Computed values

r2SCAN with HSE06 band edges run on CdCsO9P3 (Pnma), vacant Cd site (remark: further charges may be stable) finished: transition level ε(-/2-) measured from the VBM = 2.79 eV, transition level ε(-/2-) measured down from the CBM = 3.64 eV
r2SCAN run on Ca3Ge4Pt2 (C2/m) finished: spectral width of the hyperbolic regime = 0.00 eV, absorptive part ε2 of the interband dielectric function averaged from 800 to 2500 nm = 28
LDA run on stannite Cu2ZnGeS4 (I-42m), W substituting for Zn, 1 in 4 (remark: doubtful: it includes the strain energy of another functional's geometry) finished: energy of substitution = 2.58 eV
r2SCAN+U run on InMnO5Y (Pbam) (remark: the magnetic order is undecided) finished: largest local moment = 2.64 Bohr magnetons, magnetisation μ0M = 0.37 T, FM stabilisation energy against the most favourable competing order = 0.0 meV per magnetic atom
r2SCAN with HSE06 band edges run on alpha-gallium(III) nitride, Ga-site Ta (remark: further charges may be stable) finished: transition level ε(2+/+) measured from the VBM = 2.78 eV, transition level ε(2+/+) measured down from the CBM = 0.42 eV
r2SCAN with HSE06 band edges run on 10H-ZnS (P63mc), Zn on S's site, site 2a at 0 0 0.28 finished: number of unpaired electrons (q = +2) = 0.00, number of unpaired electrons (q = +1) = 1, number of unpaired electrons (q = 0) = 0.00, number of unpaired electrons (q = -1) = 1
r2SCAN run on Sr2PrSbO6 (P21/c), (112) surface finished: E_surf = 1.15 J m-2
SevenNet-l3i5 (machine-learned potential) run on AgCu6Ge (P-6m2) (remark: without LO-TO splitting) finished: highest optical phonon frequency at Γ = 228 cm^-1
r2SCAN+rVV10 run on C9H6O4Zn (P21/c) finished: density of states effective mass for electrons = 3.4 m0, conduction band effective density of states Nc at 300 K = 1.6e+20 cm^-3, energy of the next conduction band above the lowest one = 0.00 eV, valence-band hole effective mass = 2.3 m0, valence-band density-of-states effective mass = 4.7 m0, effective density of states at the valence band edge at 300 K = 2.6e+20 cm^-3
r2SCAN shifted to the HSE06 gap run on CuF6NaSr (P312) finished: long-wavelength refractive index = 1.50, ε_inf = 2.25, RI at 589 nm = 1.52, Δn (long-wavelength limit) = 0.003, birefringence at 589 nm = 0.003, Abbe coefficient = 28
r2SCAN+rVV10 run on C30H24Cl6N4O8Zn2 (P-1) finished: heat of formation = -0.30 eV per atom
r2SCAN+rVV10 with HSE06 band edges run on palladium thiophosphate (Pd3P2S8) (P-3m1), S-site N, 6i site at (0.18, 0.82, 0.19) finished: free-to-bound emission linewidth at 300 K (electron capture in charge state 0) = 0.33 eV
r2SCAN+rVV10 run on AgAuS2 (C2/m), T/K = 300 finished: intragrain lattice thermal conductivity along a for a grain size of 100 nm = 1.0 W/m·K, single-grain lattice thermal conductivity κl (b axis, 100 nm grain) = 5.8 W/m·K, κL ∥ c (within one 100 nm grain) = 2.9 W/m·K
r2SCAN+U run on Ni3O8SbZn2 (R-3m) finished: stiffness coefficient c11 = 265 GPa, stiffness coefficient c12 = 134 GPa, stiffness coefficient c13 = 112 GPa, stiffness coefficient c33 = 314 GPa, stiffness coefficient c44 = 69.7 GPa, stiffness coefficient c14 = 20.8 GPa
r2SCAN run on La5InAl2 (I4/mcm) finished: resistivity–mean free path product along the worst axis = 47.5 ×10⁻¹⁶ Ω m², spin polarization of the current = 24 %
r2SCAN run on Ga2Hf6Pd (P-62m) finished: ε1 at 633 nm = 4.9, imaginary part of the relative permittivity at 633 nm = 21